When Zr3NbAl12 in P4mm is calculated with DFT-r2SCAN, the ħω_p (intraband, unscreened) is 3.84 eV, the minimum Drude plasma frequency over polarization directions is 2.75 eV, the lowest bulk plasmon energy is 16.67 eV, the solar absorptivity of the opaque material is 44 %, the visible light transmission (VLT) through a 10 nm film is 18 % and the spectral extent of optical hyperbolicity is 0.00 eV. When a film of bcc Nb(100) on orthorhombic AlGaN2(010) [wurtzite (10-10)] is calculated with r²SCAN+rVV10, the shortest interatomic distance across the interface is 2.16 Å and the potential step due to the interface dipole is -0.21 eV. We ran r²SCAN+rVV10 on KBaPrTeS2 in Cmcm and found that its density ρ is 4.40 g/cm^3 and its signed distance to the hull of all other phases (positive above) is 162 meV per atom. We ran vdW-DF3-opt1 on Sr2SnO4 in Pbam and found that its V/N is 14.7 Å³ per atom. When Ag4AuIn in C2/m is calculated with DFT-r2SCAN (remark: metallic, and in good metals electrons carry most of the heat), the Pugh's ductility index (B/G) is 4.11, the speed of sound (longitudinal) is 3.47 km/s, the transverse speed of sound is 1.49 km/s, the average elastic wave velocity vm is 1.68 km/s, the θ_Debye is 191 K and the κL,min is 0.52 W/mK. When BiMn7O12 in Cm is calculated with r²SCAN+U, the ρλ along the worst axis is 74.4 ×10⁻¹⁶ Ω m² and the current spin polarization is 100 %. When Zr3Mn2Al in P4/mmm is calculated with DFT-r2SCAN, the Bader volume averaged over Zr sites is 17.9 Å^3, the Bader volume averaged over Mn sites is 19.6 Å^3 and the Bader volume averaged over Al sites is 21.2 Å^3. We ran DFT-r2SCAN on Mg3Pt2Ag in P4/mmm and found that its enthalpy of formation is -0.68 eV atom⁻¹. When AgCuMnF6 in P4_2nm is calculated with DFT-HSE06, the size of the largest magnetic moment inside any manganese atomic sphere is 3.34 Bohr magnetons and the size of the largest magnetic moment inside any copper atomic sphere is 0.83 Bohr magnetons. We ran r²SCAN+rVV10 on CsYCuBr5 in C2/c and found that its V/N is 34.2 Å³ per atom. When Sr2SnBiP in P2_1/m is calculated with HSE06 + SOC, the S (undoped, τ ∝ 1/DOS, 300 K) is -640 μV/K, the S (undoped, τ ∝ 1/DOS, 600 K) is -375 μV/K and the S (undoped, τ ∝ 1/DOS, 900 K) is -269 μV/K. We ran DFT-PBEsol on ordered Ga0.6Al0.4P0.8Sb0.2 (100) in Imm2 (7.9 Å thick layer) and found that its surface ionization energy is 4.78 eV. We ran DFT-r2SCAN on BaY2AgAu2In3 in Amm2 and found that its principal component of the electric field gradient at the silver site is 4.33 ×10²¹ V/m² and its asymmetry parameter η of the Ag EFG tensor is 0.64. We ran r²SCAN+rVV10 on Cs2HgO2 in I4/mmm and found that its average Bader charge of Cs is 0.82 e, its average Bader charge of Hg is 0.65 e and its average Bader charge of O is -1.15 e. We ran r²SCAN+rVV10 on Y4IrSe3 in Cmmm and found that its enthalpy of formation is -1.76 eV atom⁻¹. We ran r²SCAN+rVV10 on a-Si77C15H8 (2.190 g/cm3) (remark: a learned potential made the glass) and found that its harmonic phonon specific heat at 100 K is 0.279 J/g·K, its harmonic phonon specific heat at 150 K is 0.457 J/g·K, its harmonic phonon specific heat at 200 K is 0.595 J/g·K, its harmonic phonon specific heat at 250 K is 0.696 J/g·K, its harmonic phonon specific heat at 300 K is 0.769 J/g·K and its harmonic phonon specific heat at 400 K is 0.862 J/g·K.